- MnFe2 in C2/m: r2SCAN largest on-site spin moment (sphere-integrated) 3.26 Bohr magnetons